According to r²SCAN, Rb₂AuGaH₆ [#8] has an electric field gradient Vzz at Rb of 2.47 ×10²¹ V/m², an EFG asymmetry parameter η at the Rb site of 0.66, an unsigned quadrupole coupling constant (QCC) of Rb of 7.96 MHz, a highest Rb NQR frequency of 4.25 MHz, an electric field gradient Vzz at Ga of -1.39 ×10²¹ V/m² and an EFG asymmetry parameter η at the Ga site of 0.69.

At the r²SCAN level, BaAu₂GaGe [#129] shows a width of the hyperbolic frequency range of 0.00 eV and a mean imaginary part of the interband dielectric function from 800 to 2500 nm of 39.

At the r2SCAN with HSE06 band edges level, an As vacancy defect (v_As) in CdGa₄As₄S [#160] (Wyckoff site 3a, x = 0, y = 0, z = 0.05) (remark: further charges may be stable) shows a (3+/+) level relative to the valence band maximum of 0.04 eV, a (3+/+) level's depth below the conduction band minimum of 1.20 eV, a (+/0) level relative to the valence band maximum of 0.71 eV, a (+/0) level's depth below the conduction band minimum of 0.52 eV, a (0/−) level relative to the valence band maximum of 0.77 eV and a (0/−) level's depth below the conduction band minimum of 0.47 eV.

At the r2SCAN+rVV10 level, C₂₆H₃₂N₂ [#2] shows a m*_DOS (electrons) of 4.5 m0, a conduction band effective density of states Nc at 300 K of 2.4e+20 cm^-3, an energy offset of the second conduction band from the first of 1.36 eV, a hole effective mass of 8.7 m0, a valence band DOS mass of 9.0 m0 and a valence band effective density of states Nv at 300 K of 6.8e+20 cm^-3.

At the SevenNet-0 (machine-learned potential) level, PdZn₇ [#225] shows a lowest optical-branch frequency at the BZ center (negative for an imaginary mode) of 53.35 cm-1.

At the r²SCAN level, Y₂FeRu₃ [#166] shows a number of electrons in occupied 4d states per Y atom of 2.1, a centre of gravity of the occupied Y 4d states with respect to the Fermi energy of -2.23 eV, a number of electrons in occupied 3d states per Fe atom of 6.6, a centre of gravity of the occupied Fe 3d states with respect to the Fermi energy of -2.99 eV, a number of electrons in occupied 4d states per Ru atom of 7.3 and a centre of gravity of the occupied Ru 4d states with respect to the Fermi energy of -2.38 eV.

According to HSE06+SOC, electrons as charge carriers in Ba₂GeSe₂S₂ [#11] has a thermoelectric power (TEP) at 600 K with doping of 1e+18 per cubic centimetre of -560 μV K⁻¹, a thermoelectric power (TEP) at 600 K with doping of 1e+19 per cubic centimetre of -364 μV K⁻¹, a thermoelectric power (TEP) at 600 K with doping of 1e+20 per cubic centimetre of -187 μV K⁻¹ and a thermoelectric power (TEP) at 600 K with doping of 1e+21 per cubic centimetre of -68 μV K⁻¹.

According to r²SCAN, recoil-free γ-ray resonance absorption by iridium-193 in VIr₂Pd [#40] has a mean IS (vs. metallic Ir) of 0.72 mm/s.

According to r²SCAN, Ti₆GaSn₂ [#189] has a nearest-neighbour bond length d(Ti–Ga) of 2.54 Å and a nearest-neighbour bond length d(Ti–Sn) of 2.79 Å.

At the r²SCAN level, Ho₁₁In₆Ge₄ [#139] shows a Fermi-level DOS projected onto Ho 5d orbitals (per eV per Ho atom) of 0.44, a Fermi-level DOS projected onto In 5s orbitals (per eV per In atom) of 0.019, a Fermi-level DOS projected onto In 5p orbitals (per eV per In atom) of 0.39, a Fermi-level DOS projected onto Ge 4s orbitals (per eV per Ge atom) of 0.004 and a Fermi-level DOS projected onto Ge 4p orbitals (per eV per Ge atom) of 0.13.

At the r²SCAN level, MgPdPt [Pnma] shows an average QTAIM atomic volume of Mg of 5.3 Å³, an average QTAIM atomic volume of Pd of 18.9 Å³ and an average QTAIM atomic volume of Pt of 22.3 Å³.

At the r2SCAN+rVV10 level, Ge₁₆Te₃₄Se₅₀ glass (at.%) (remark: a learned potential made the glass) shows a material density of 4.81 g/cm³.

According to r²SCAN, NiPd₃Zn₄ [#139] has a Re(ε) at 633 nm of -6.8 and an ε″(633 nm) of 13.

At the r²SCAN level, TiCuSn [#186] shows a volume of 17 Å^3/atom.

According to r²SCAN, La₄N₃F [#65] has an electric field gradient Vzz at F of -0.42 ×10²¹ V/m² and an EFG asymmetry parameter η at the F site of 0.34.

At the r2SCAN+rVV10 level, C₁₂H₇ClFN₃ [#2] shows an electron effective mass m* of 6.80 m0.